First-principles data

formula & symmetry & case & functional & remark & highest-frequency Γ mode without LO–TO splitting [cm^-1] \\
\hline
Rb$_2$TeO$_3$ (rubidium tellurite) & P321 & +1.5% biaxial strain in (0001), no Poisson relaxation & r2SCAN & without LO-TO splitting & 762 \\
CaMnF$_6$ & R$\bar{3}$ & - & r2SCAN+U & without LO-TO splitting & 627 \\
Ge5SSeTe3 & Cm & - & PET-MAD-S 1.6 (machine-learned potential) & without LO-TO splitting & 254 \\
ScBe$_5$ & P6/mmm & - & r2SCAN & without LO-TO splitting & 702 \\
Sm$_3$WO$_6$(BO$_3$) & P6$_3$ & - & r2SCAN & without LO-TO splitting & 1326 \\
Ti$_3$C & R$\bar{3}$c & constrained to the Ti$_3$O lattice & r2SCAN & without LO-TO splitting & 661 \\
NbInF3 & Pm-3m & - & HSE06 & without LO-TO splitting & 402 \\
Gd$_3$GaO & Pm$\bar{3}$m & ε_[001] = -1.2%, uniaxial & PBEsol & not the ground state; without LO-TO splitting & 445 \\
ZrMo$_2$O$_8$ (zirconium molybdate) & C2/m & - & r2SCAN+rVV10 & without LO-TO splitting & 992 \\
Ge8SiC & Imm2 & -1.2% biaxial strain in the (001) plane & r2SCAN & without LO-TO splitting & 516 \\
Ba$_4$Hf$_3$O$_{10}$ & I4/mmm & - & r2SCAN & without LO-TO splitting & 709 \\
PdCuIn$_2$ & Fm$\bar{3}$m & - & r2SCAN & without LO-TO splitting & 139 \\